Simulation summary

| Crystal | Space group | Theory | Unit cell volume [Å³] | Number of atoms in the cell |
|---|---|---|---|---|
| orthorhombic PbZn$_{3}$Se$_{3}$Te | Imm2 | HSE06 | 876.6 | 32 |